DFT results

r2SCAN+SOC run on Ba3V2Se8 (space group R-3m), electrons (remark: The undoped crystal's own electrons and holes change the coefficient by 10 μV/K or more up to 10¹⁹ per cm³ at 900 K, and the second set's often at heavier doping and lower temperature too. Those values, of which some even have their sign reversed, hang on the gap, and on giving electrons and holes the same relaxation time. r2SCAN usually makes a gap too narrow. HSE06 gives these bands a gap of 1.50 eV) finished: thermoelectric power at 900 K and a carrier density of 1e+18 cm⁻³ = 296 μV K⁻¹, thermoelectric power at 900 K and a carrier density of 1e+19 cm⁻³ = -471 μV K⁻¹, thermoelectric power at 900 K and a carrier density of 1e+20 cm⁻³ = -374 μV K⁻¹, thermoelectric power at 900 K and a carrier density of 1e+21 cm⁻³ = -176 μV K⁻¹
r2SCAN+SOC run on DyVO4 (space group I4_1/amd, tetragonal), hole carriers finished: thermoelectric power at 900 K and a carrier density of 1e+18 cm⁻³ = 878 μV K⁻¹, thermoelectric power at 900 K and a carrier density of 1e+19 cm⁻³ = 680 μV K⁻¹, thermoelectric power at 900 K and a carrier density of 1e+20 cm⁻³ = 482 μV K⁻¹, thermoelectric power at 900 K and a carrier density of 1e+21 cm⁻³ = 286 μV K⁻¹
HSE06+SOC run on tetragonal CsAgCl2, electron carriers finished: thermoelectric power at 900 K and a carrier density of 1e+18 cm⁻³ = -506 μV K⁻¹, thermoelectric power at 900 K and a carrier density of 1e+19 cm⁻³ = -310 μV K⁻¹, thermoelectric power at 900 K and a carrier density of 1e+20 cm⁻³ = -134 μV K⁻¹
r2SCAN+SOC run on Cu2SiS3 (space group Imm2, orthorhombic), hole carriers (remark: The undoped crystal's own electrons and holes change the coefficient by 10 μV/K or more up to 10¹⁹ per cm³ at 600 K and up to 10²⁰ at 900 K, and the second set's often at heavier doping and lower temperature too. Those values, of which some even have their sign reversed, hang on the gap, and on giving electrons and holes the same relaxation time. r2SCAN usually makes a gap too narrow. HSE06 gives these bands a gap of 1.14 eV) finished: thermoelectric power at 900 K and a carrier density of 1e+18 cm⁻³ = -141 μV K⁻¹, thermoelectric power at 900 K and a carrier density of 1e+19 cm⁻³ = -65 μV K⁻¹, thermoelectric power at 900 K and a carrier density of 1e+20 cm⁻³ = 240 μV K⁻¹, thermoelectric power at 900 K and a carrier density of 1e+21 cm⁻³ = 114 μV K⁻¹
r2SCAN+SOC run on antiperovskite Sr3SnO (space group Pm-3m), electrons (remark: The undoped crystal's own electrons and holes change the coefficient by 10 μV/K or more up to 10¹⁹ per cm³ at 300 K, up to 10¹⁹ at 600 K and up to 10²⁰ at 900 K, and the second set's often at heavier doping and lower temperature too. Those values, of which some even have their sign reversed, hang on the gap, and on giving electrons and holes the same relaxation time. r2SCAN usually makes a gap too narrow. HSE06 gives these bands no gap) finished: thermoelectric power at 900 K and a carrier density of 1e+18 cm⁻³ = 7 μV K⁻¹, thermoelectric power at 900 K and a carrier density of 1e+19 cm⁻³ = -30 μV K⁻¹, thermoelectric power at 900 K and a carrier density of 1e+20 cm⁻³ = -122 μV K⁻¹
r2SCAN+SOC run on delafossite CuRhO2, hole carriers (remark: The undoped crystal's own electrons and holes change the coefficient by 10 μV/K or more up to 10¹⁹ per cm³ at 900 K, and the second set's often at heavier doping and lower temperature too. Those values, of which some even have their sign reversed, hang on the gap, and on giving electrons and holes the same relaxation time. r2SCAN usually makes a gap too narrow. HSE06 gives these bands a gap of 2.26 eV) finished: thermoelectric power at 900 K and a carrier density of 1e+18 cm⁻³ = -235 μV K⁻¹, thermoelectric power at 900 K and a carrier density of 1e+19 cm⁻³ = 519 μV K⁻¹, thermoelectric power at 900 K and a carrier density of 1e+20 cm⁻³ = 444 μV K⁻¹, thermoelectric power at 900 K and a carrier density of 1e+21 cm⁻³ = 248 μV K⁻¹
HSE06+SOC run on Y2CrO6 (space group C2/c, monoclinic), electron carriers finished: thermoelectric power at 900 K and a carrier density of 1e+18 cm⁻³ = -846 μV K⁻¹, thermoelectric power at 900 K and a carrier density of 1e+19 cm⁻³ = -647 μV K⁻¹, thermoelectric power at 900 K and a carrier density of 1e+20 cm⁻³ = -449 μV K⁻¹, thermoelectric power at 900 K and a carrier density of 1e+21 cm⁻³ = -254 μV K⁻¹
HSE06+SOC run on YCl3 (space group C2/m), holes finished: thermoelectric power at 900 K and a carrier density of 1e+18 cm⁻³ = 767 μV K⁻¹, thermoelectric power at 900 K and a carrier density of 1e+19 cm⁻³ = 568 μV K⁻¹, thermoelectric power at 900 K and a carrier density of 1e+20 cm⁻³ = 371 μV K⁻¹, thermoelectric power at 900 K and a carrier density of 1e+21 cm⁻³ = 185 μV K⁻¹
r2SCAN+SOC run on Cu3AsSeS3 (space group Cm, monoclinic), electron carriers (remark: The undoped crystal's own electrons and holes change the coefficient by 10 μV/K or more up to 10²⁰ per cm³ at 300 K, up to 10²⁰ at 600 K and up to 10²¹ at 900 K, and the second set's often at heavier doping and lower temperature too. Those values, of which some even have their sign reversed, hang on the overlap, and on giving electrons and holes the same relaxation time. r2SCAN can close a real gap. HSE06 gives these bands a gap of 0.39 eV) finished: thermoelectric power at 900 K and a carrier density of 1e+18 cm⁻³ = 50 μV K⁻¹, thermoelectric power at 900 K and a carrier density of 1e+19 cm⁻³ = 49 μV K⁻¹, thermoelectric power at 900 K and a carrier density of 1e+20 cm⁻³ = 34 μV K⁻¹, thermoelectric power at 900 K and a carrier density of 1e+21 cm⁻³ = -61 μV K⁻¹
HSE06+SOC run on Mg4P6N12Te (space group I-43m, cubic), hole carriers finished: thermoelectric power at 900 K and a carrier density of 1e+18 cm⁻³ = 791 μV K⁻¹, thermoelectric power at 900 K and a carrier density of 1e+19 cm⁻³ = 593 μV K⁻¹, thermoelectric power at 900 K and a carrier density of 1e+20 cm⁻³ = 394 μV K⁻¹, thermoelectric power at 900 K and a carrier density of 1e+21 cm⁻³ = 193 μV K⁻¹
r2SCAN+SOC run on Sr3Al2MoO9 (space group P-3m1, trigonal), electron carriers finished: thermoelectric power at 900 K and a carrier density of 1e+18 cm⁻³ = -821 μV K⁻¹, thermoelectric power at 900 K and a carrier density of 1e+19 cm⁻³ = -624 μV K⁻¹, thermoelectric power at 900 K and a carrier density of 1e+20 cm⁻³ = -426 μV K⁻¹, thermoelectric power at 900 K and a carrier density of 1e+21 cm⁻³ = -228 μV K⁻¹
r2SCAN+SOC run on WMoSe4 (space group P-3m1, trigonal), electron carriers (remark: The undoped crystal's own electrons and holes change the coefficient by 10 μV/K or more up to 10¹⁸ per cm³ at 900 K, and the second set's often at heavier doping and lower temperature too. Those values hang on the gap, and on giving electrons and holes the same relaxation time. r2SCAN usually makes a gap too narrow. HSE06 gives these bands a gap of 1.31 eV) finished: thermoelectric power at 900 K and a carrier density of 1e+18 cm⁻³ = -448 μV K⁻¹, thermoelectric power at 900 K and a carrier density of 1e+19 cm⁻³ = -534 μV K⁻¹, thermoelectric power at 900 K and a carrier density of 1e+20 cm⁻³ = -342 μV K⁻¹, thermoelectric power at 900 K and a carrier density of 1e+21 cm⁻³ = -158 μV K⁻¹